Q: What does HSE06 + spin-orbit coupling give for holes in ordered GeTe0.5S0.5 [P2_1/m]?
A: The highest power factor over relaxation time (300 K) is 45 ×10¹⁰ W/(m K² s), the highest power factor over relaxation time (600 K) is 100 ×10¹⁰ W/(m K² s) and the highest power factor over relaxation time (900 K) is 140 ×10¹⁰ W/(m K² s).

Task: estimate the r2SCAN + spin-orbit coupling result for electrons in Ga2CaO4 [Ama2].
Answer: highest power factor over relaxation time (300 K) 2.5 ×10¹⁰ W/(m K² s), highest power factor over relaxation time (600 K) 7.1 ×10¹⁰ W/(m K² s) and highest power factor over relaxation time (900 K) 13 ×10¹⁰ W/(m K² s)